Calculated properties

compound  space group  case  functional  remark  result
C₁₀H₇Cl₂NO  P-1, #2  -  r2SCAN+rVV10  -  elastic constant (C11) 19.5 GPa; elastic constant (C12) 5.8 GPa; elastic constant (C13) 8.3 GPa; elastic constant (C22) 32.7 GPa; elastic constant (C23) 7.7 GPa; elastic constant (C33) 27.7 GPa
Fr₂ThF₆  Immm, #71  -  r2SCAN meta-GGA  -  hole mass (along a) 3.9 m_e; hole mass (along b) 6.0 m_e; hole mass (along c) 27 m_e
ordered ZnS₀.₅Te₀.₅  R3m, #160  -  r2SCAN meta-GGA  -  lattice constant a 4.074 Å; lattice constant c 19.97 Å; density 5.039 g/cm³; mean distance to the nearest neighbour 2.414 Å; shortest distance from Zn to its first shell of neighbours 2.321 Å; longest distance from Zn to its first shell of neighbours 2.638 Å
C₇H₈N₂O₈  P-1, #2  -  r2SCAN+rVV10  -  electrons per atom (filled shells, C 2p) 2.1; band centre from the valence band top (filled shells, C 2p) -5.43 eV; electrons per atom (filled shells, H 1s) 0.4; band centre from the valence band top (filled shells, H 1s) -6.86 eV; electrons per atom (filled shells, O 2p) 4.7; band centre from the valence band top (filled shells, O 2p) -3.49 eV
Au₃InSn₂  P4mm, #99  same cell size and shape as Co₃InSn₂  r2SCAN+rVV10  -  mean distance to the nearest neighbour 2.759 Å; mean distance from the Au site to its first shell of neighbours 2.769 Å
ZrO₂(100) [Pca2₁] on top of MoO₂(001) [P4₂/mnm]  -  -  r2SCAN+rVV10  an idealized interface; this method failed its lab check  inverse interface capacitance with frozen ions 3.9 m²/F; added equivalent oxide thickness with frozen ions 1.4 Å
Fr₂AgAsS₄  P-1, #2  -  r2SCAN+rVV10  -  field gradient Vzz (Ag) 9.77 ×10²¹ V/m²; field gradient's asymmetry (Ag) 0.47; field gradient Vzz (As) -2.13 ×10²¹ V/m²; field gradient's asymmetry (As) 0.88; quadrupole coupling size (As) 16.0 MHz; highest NQR line (As) 8.98 MHz
Sc₄NiRh₂  R-3m, #166  -  r2SCAN meta-GGA  -  reflectance (450 nm) 35 %; reflectance (550 nm) 46 %; reflectance (633 nm) 57 %; reflectance (650 nm) 58 %
BiWSbO6  C2  holes  HSE06 with spin–orbit coupling  -  Seebeck coefficient at 300 K (doping 1e+18 per cm³) 648 μV/K; Seebeck coefficient at 300 K (doping 1e+19 per cm³) 450 μV/K; Seebeck coefficient at 300 K (doping 1e+20 per cm³) 255 μV/K; Seebeck coefficient at 300 K (doping 1e+21 per cm³) 80 μV/K
La2ZrInO  P4/mmm  -  DFT (PBEsol)  -  lowest optical phonon at the zone centre (negative if imaginary) 42.17 cm⁻¹
Gd2Si2O7  P-1  -  r2SCAN meta-GGA  -  gap slope with pressure 28.9 meV/GPa; calculated gap slope with log volume -3.89 eV; calculated least direct gap slope with log volume -4.12 eV; log moment slope with log volume 0.01; hydrostatic bulk modulus 135 GPa
CsCrO₃F  Cc, #9  -  the Bethe-Salpeter equation for an X-ray absorption spectrum (on r2SCAN's bands)  at one of O's 3 sites  cross-section at the first peak of the O K edge by the Bethe-Salpeter equation 2.97 Mb
TiNb₂CN₂  Amm2, #38  -  PET-OMat-S (machine-learned potential)  -  bulk modulus 265 GPa
ordered LiTa₀.₇₅Nb₀.₂₅O₃  R3, #146  Li-on-Nb antisite defect  r2SCAN with HSE06 band edges  further charges may be stable  transition level above valence band (+1/0) 1.72 eV; transition level below conduction band (+1/0) 3.47 eV; transition level above valence band (0/-4) 1.92 eV; transition level below conduction band (0/-4) 3.26 eV
Ba2Pd5P4  Fmmm  -  r2SCAN meta-GGA  -  states at the Fermi level 0.39 per eV per atom
BaZnSnS₄  Fdd2, #43  S vacancy, 16b site (0.13, 0.46, 0.88), under growth conditions most favorable to the defect  r2SCAN+rVV10 with HSE06 band edges  further charges may be stable  formation energy with Fermi level in mid gap 1.08 eV